Simulation summary

When NaGaVO4 (space group I-4) is calculated with OFR2 (remark: another spin order may be lower), the total magnetization is 1.00 μB per formula unit.

When Co5NiIr6 intermetallic (space group No. 71) is calculated with DFT-r2SCAN, the total magnetization is 0.00 μB per formula unit.

When YSnSi (yttrium tin silicide) (space group No. 63) is calculated with DFT-r2SCAN, the total magnetization is 0.00 μB per formula unit.

When Ca1 Fe1 O6 Sb2 (space group No. 146) is calculated with PBEsol+SOC (remark: another spin order may be lower), the total magnetization is 4.00 μB per formula unit.

We ran r2SCAN+rVV10 on strontium thiocyanate (space group No. 15) and found that its total magnetization is 0.00 μB per formula unit.

We ran DFT-r2SCAN on Ni3RhSi4 (nickel rhodium silicide) (space group No. 11) and found that its total magnetization is 0.00 μB per formula unit.

We ran DFT-r2SCAN on Yb2NiAg2Zn4 intermetallic (space group No. 8) and found that its total magnetization is 0.00 μB per formula unit.

When N-phase sodium metaniobate is calculated with r2SCAN+rVV10, the total magnetization is 0.00 μB per formula unit.

We ran r2SCAN+rVV10 on Ag1 Ba2 Cl1 O2 (space group No. 194) and found that its total magnetization is 0.00 μB per formula unit.

We ran DFT-r2SCAN on Cl2 Ge1 I1 Rb1 (space group No. 8) and found that its total magnetization is 0.00 μB per formula unit.

We ran r2SCAN+rVV10 on Bi3GaSe6 (bismuth gallium selenide) (space group No. 6) and found that its total magnetization is 0.00 μB per formula unit.

When SrSn2O3 (strontium tin oxide) (space group No. 62) is calculated with DFT-r2SCAN, the total magnetization is 0.00 μB per formula unit.

We ran DFT-r2SCAN on La6Mg3Zn intermetallic (space group No. 11) and found that its total magnetization is 0.39 μB per formula unit.

When SrCoGe2 (space group R-3m) is calculated with vdW-DF-cx, the total magnetization is 0.36 μB per formula unit.

We ran r2SCANh on BaSrAuSb (barium strontium gold antimonide) (space group No. 129) and found that its total magnetization is 0.00 μB per formula unit.

When Nb3MoO6 (niobium molybdenum oxide) (space group No. 1) is calculated with r2SCAN+U, the total magnetization is 0.00 μB per formula unit.

When Ba1 O48 Pb14 Sn1 Ti16 (space group No. 25) is calculated with DFT-r2SCAN, the total magnetization is 0.00 μB per formula unit.

When Ge3 Mn12 Si1 (space group No. 221) is calculated with DFT-HSE06 (remark: another spin order may be lower), the total magnetization is 49.12 μB per formula unit.

When Co2Ga3 intermetallic (space group No. 164) is calculated with DFT-r2SCAN (remark: the magnetic order is undecided), the total magnetization is 1.33 μB per formula unit.

We ran r2SCAN0 on PbPd7BrF15 (space group R3) (remark: the magnetic order is undecided) and found that its total magnetization is 2.00 μB per formula unit.

When MgO (space group F-43m) is calculated with r2SCAN+rVV10, the total magnetization is 0.00 μB per formula unit.

When Ra2PdV2O8 (radium palladium vanadium oxide) (space group No. 12) is calculated with DFT-r2SCAN, the total magnetization is 0.00 μB per formula unit.

We ran DFT-PBE on HfMnP (hafnium manganese phosphide) (space group No. 62) and found that its total magnetization is 1.91 μB per formula unit.

When Sr2Cu2ZrS5 (strontium copper zirconium sulfide) (space group No. 12) is calculated with DFT-r2SCAN, the total magnetization is 0.00 μB per formula unit.